{"formula": "Mo6Pt7", "sg": "R-3m, no. 166", "xc": "HSE", "volume of the conventional unit cell (hexagonal axes, Z = 3) [Å³]": 607.3}
{"formula": "CaMg2Ni2", "sg": "I4/mmm, no. 139", "xc": "rMS-RPBEl", "cell volume (10 atoms) [Å³]": 195.9}
{"formula": "TiMo5", "sg": "Cmmm, no. 65", "xc": "PET-OMat-S (machine-learned potential)", "unit-cell volume (12 atoms) [Å³]": 189.0}
{"formula": "chalcopyrite ZnSiP2", "sg": "I-42d", "xc": "MACE-MPA-0+D3(BJ) (machine-learned potential)", "unit cell volume (Z = 4) [Å³]": 303.5}
{"formula": "NaHFCl", "sg": "R3m, no. 160", "xc": "r²SCAN", "unit cell volume (hexagonal axes, 12 atoms) [Å³]": 213.7}
{"formula": "Sr2Ta15O32", "sg": "R-3", "xc": "r²SCAN", "unit-cell volume (hexagonal axes) [Å³]": 1845, "number of atoms in the cell": 147}
{"formula": "Mg7Ir2Au2", "sg": "P-1", "xc": "r²SCAN", "cell volume (11 atoms) [Å³]": 200.2}
{"formula": "Sr2CdUS5", "sg": "Cmc21", "xc": "r²SCAN+rVV10", "cell volume (Z = 4) [Å³]": 883.4}
{"formula": "InGaP2", "sg": "Pmn21, no. 31", "xc": "MACE-MPA-0 (machine-learned potential)", "unit cell volume [Å³]": 189.9, "number of atoms in the cell": 8}
{"formula": "Mg2ZnS3", "sg": "Cc, no. 9", "xc": "r²SCAN", "unit cell volume [Å³]": 518.9, "number of formula units Z": 4, "volume per atom [Å³]": 21.62}
{"formula": "LaBiO2I2", "sg": "P4mm, no. 99", "xc": "r²SCAN-L", "volume of the unit cell [Å³]": 158.0, "number of atoms in the cell": 6, "volume per atom [Å³]": 26.33}
{"formula": "CaCu4SbAs", "sg": "Cmmm", "xc": "r²SCAN", "cell volume V [Å³]": 471.4, "number of formula units Z": 4, "volume per atom [Å³]": 16.84}
{"formula": "Rh3Pt", "sg": "I4/mmm, no. 139", "xc": "rMS-RPBEl", "cell volume V (Z = 2) [Å³]": 111.9, "volume per atom [Å³]": 13.99}
{"formula": "Ruddlesden-Popper Sr3Cr2O7", "xc": "r²SCAN", "unit cell volume (Z = 2) [Å³]": 290.9}
{"formula": "Mg27Te17Se6S4", "sg": "F-43m", "xc": "r²SCAN+rVV10", "conventional cell volume [Å³]": 6465, "number of atoms in the cell": 216}
{"formula": "Cs4GeI3Br3", "sg": "R3c, no. 161", "xc": "r²SCAN+rVV10", "unit cell volume (hexagonal axes, Z = 6) [Å³]": 2983, "volume per atom [Å³]": 45.19}
{"formula": "GaBN2", "sg": "Pna21, no. 33", "xc": "r²SCAN", "unit-cell volume [Å³]": 132.5, "number of formula units Z": 4, "volume per atom [Å³]": 8.280}
{"formula": "Ti4InCN2", "sg": "P-6m2, no. 187", "xc": "GGA-PBEsol", "unit cell volume [Å³]": 94.96, "number of formula units Z": 1}
{"formula": "cubic strontium disilicide", "xc": "GGA-PBE", "volume of the unit cell (Z = 4) [Å³]": 282.4}
{"formula": "TiRh3", "sg": "R-3m, no. 166", "xc": "r²SCAN", "volume of the conventional unit cell (hexagonal axes) [Å³]": 167.3, "number of atoms in the cell": 12}
{"formula": "InGa3B2N6", "sg": "P3m1, no. 156", "xc": "PET-OMAD-S (machine-learned potential)", "unit cell volume (12 atoms) [Å³]": 122.1}
{"formula": "KLiF2", "sg": "I-42d, no. 122", "xc": "r²SCAN+rVV10", "volume of the conventional unit cell [Å³]": 215.5, "number of formula units Z": 4, "volume per atom [Å³]": 13.47}
{"formula": "Ti2BN", "sg": "Cmcm, no. 63", "xc": "PET-MAD-S 1.6 (machine-learned potential)", "volume of the conventional unit cell (16 atoms) [Å³]": 160.7, "volume per atom [Å³]": 10.04}
{"formula": "Mg3MnS4", "sg": "P-43m", "xc": "r²SCAN", "volume of the conventional unit cell (8 atoms) [Å³]": 179.8, "volume per atom [Å³]": 22.48}